With DFT-HSE06, we obtain for Sb 3d5/2 core-level photoemission in aluminium antimonide (AlSb) (F-43m) an EB measured from E_VBM of 524.57 eV.
With DFT-HSE06, we obtain for Zr 3d5/2 core-level photoemission in TiZrBa2O6 (Fm-3m) an EB measured from E_VBM of 177.75 eV.